Computed values

## TiN(001) on a Zr-terminated orthorhombic perovskite-structured CaZrO₃(010) substrate
r²SCAN+rVV10 with HSE06 band edges results
electron barrier height: 1.40 eV